With rev-vdW-DF2, we obtain for TiSnPtSe6 (P3m1) (+2.4% biaxial strain in the (0001) plane) a density of states within about 0.2 eV of the Fermi level of 0.302 states/eV per atom, an energy relative to the unstrained cell of 10.83 meV/atom and a mean in-plane stress, positive in tension of 2.920 GPa.

Calculations on HfPdAgGa (F-43m) with MS-PBEl yield a density of states within about 0.2 eV of the Fermi level of 0.350 states/eV per atom and a mean Fermi velocity of 5.709 10⁵ m/s.

Calculations on RuCo3GeSi3 (R3) with DFT-PBEsol yield a density of states within about 0.2 eV of the Fermi level of 0.609 states/eV per atom, a spin polarisation near the Fermi level of -41.58 % and a largest spin moment on one atom of 0.276 μB.

With TPSS, we obtain for Mo6AlSi (Pm-3) a density of states within about 0.2 eV of the Fermi level of 0.501 states/eV per atom.

With WC, we obtain for TaAl (P4/nmm) a density of states within about 0.2 eV of the Fermi level of 0.633 states/eV per atom and a mean Fermi velocity of 4.723 10⁵ m/s.

With r2SCAN+rVV10, we obtain for HfZr2Ru3 (P4/mmm) (-4.5% uniaxial strain along [001], other dimensions held) a density of states within about 0.2 eV of the Fermi level of 0.268 states/eV per atom.

Calculations on DyAgCu4 (F-43m) (-1% biaxial strain in the (111) plane) with DFT-PBEsol (remark: doubtful) yield a density of states within about 0.2 eV of the Fermi level of 1.435 states/eV per atom and a spin polarisation near the Fermi level of -61.81 %.

With DFT-PBEsol, we obtain for the Co8Al (100) surface (I4/mmm) (11.1 Å film) a density of states within about 0.2 eV of the Fermi level of 1.132 states/eV per atom, a spin polarisation near the Fermi level of -67.40 % and a largest spin moment on one atom of 1.850 μB.

With rev-vdW-DF2, we obtain for BaSrRh2O6 (P3m1) a density of states within about 0.2 eV of the Fermi level of 0.579 states/eV per atom.

Calculations on the (11-20) surface of Rh3Sn4 (R-3m) (10.2 Å film) with DFT-HSE06 yield a density of states within about 0.2 eV of the Fermi level of 0.414 states/eV per atom.

Calculations on AuInSe2 (R-3m) with mBEEF yield a density of states within about 0.2 eV of the Fermi level of 0.465 states/eV per atom and a mean Fermi velocity of 5.911 10⁵ m/s.

Calculations on CoFe7 (Fm-3m) with r2SCAN+rVV10 yield a density of states within about 0.2 eV of the Fermi level of 0.848 states/eV per atom, a spin polarisation near the Fermi level of -72.29 % and a largest spin moment on one atom of 2.899 μB.

With DFT-HSE06, we obtain for CaZrCo2 (P4/mmm) a density of states within about 0.2 eV of the Fermi level of 0.625 states/eV per atom, a spin polarisation near the Fermi level of -23.67 % and a largest spin moment on one atom of 1.742 μB.

With optB86b-vdW, we obtain for RuCo2Ag (P3m1) (at 3 GPa) a density of states within about 0.2 eV of the Fermi level of 0.939 states/eV per atom, a mean Fermi velocity of 3.183 10⁵ m/s, a spin polarisation near the Fermi level of -4.26 % and a largest spin moment on one atom of 1.659 μB.

Calculations on Co3Al4 (I4/mmm) with OFR2 yield a density of states within about 0.2 eV of the Fermi level of 0.393 states/eV per atom, a spin polarisation near the Fermi level of 1.02 % and a largest spin moment on one atom of 1.123 μB.

Calculations on PaO2 (Fm-3m) with optB86b-vdW yield a density of states within about 0.2 eV of the Fermi level of 0.937 states/eV per atom and a mean Fermi velocity of 1.894 10⁵ m/s.

Calculations on Co4NiAl5 (P4/mmm) with optB88-vdW yield a density of states within about 0.2 eV of the Fermi level of 0.523 states/eV per atom.

With DFT-PBEsol, we obtain for HfVW2N2 (Amm2) a density of states within about 0.2 eV of the Fermi level of 0.564 states/eV per atom.

With DFT-PBEsol, we obtain for Cd2AuZn3 (R-3m) (+1% biaxial strain in the (0001) plane) a density of states within about 0.2 eV of the Fermi level of 0.240 states/eV per atom and a mean in-plane stress, positive in tension of 1.263 GPa.

Calculations on TiMoZrS3Se3 (R3) with r2SCAN+D3(BJ) yield a density of states within about 0.2 eV of the Fermi level of 0.319 states/eV per atom, a spin polarisation near the Fermi level of 92.11 % and a largest spin moment on one atom of 1.620 μB.

Calculations on VTe2 (P63mc) (+0.75% biaxial strain in the (0001) plane) with rev-vdW-DF2 (remark: doubtful: the average over energy may be far from the value at the Fermi level itself, and can even change the other way) yield a density of states within about 0.2 eV of the Fermi level of 0.679 states/eV per atom.

Calculations on Li3TbBi2 (P-3m1) with EV93 yield a density of states within about 0.2 eV of the Fermi level of 0.786 states/eV per atom, a spin polarisation near the Fermi level of -89.50 % and a largest spin moment on one atom of 5.646 μB.

Calculations on Hf4FeCu3 (Pmmm) with WC yield a density of states within about 0.2 eV of the Fermi level of 0.959 states/eV per atom.

With DFT-PBEsol, we obtain for the YPdBi2 (101) surface (P4/nmm) (8.2 Å film) a density of states within about 0.2 eV of the Fermi level of 0.696 states/eV per atom.

Calculations on CeCo3B2 (P6/mmm) with SOGGA yield a density of states within about 0.2 eV of the Fermi level of 0.530 states/eV per atom.

With DFT-PBEsol, we obtain for Al (Pm-3n) (remark: doubtful) a density of states within about 0.2 eV of the Fermi level of 0.370 states/eV per atom.

Calculations on Ti6InSi (P-6m2) with DFT (LDA) yield a density of states within about 0.2 eV of the Fermi level of 0.831 states/eV per atom.

With AM05, we obtain for W2Zr3C5 (R-3m) a density of states within about 0.2 eV of the Fermi level of 0.270 states/eV per atom.

Calculations on the Au3Cu7 (100) surface (C2/m) (6.6 Å film) with r2SCAN-L yield a density of states within about 0.2 eV of the Fermi level of 0.320 states/eV per atom.

With r2SCAN-L, we obtain for YPdAu4 (R3m) a density of states within about 0.2 eV of the Fermi level of 0.493 states/eV per atom.

With DFT-PBEsol, we obtain for Fe3Ni (P63/mmc) (at 8 GPa) (remark: doubtful) a density of states within about 0.2 eV of the Fermi level of 1.715 states/eV per atom.

With LAK, we obtain for Y3NiZn2Al3 (P-62m) (+2% uniaxial strain along [0001], other dimensions held) a density of states within about 0.2 eV of the Fermi level of 0.594 states/eV per atom.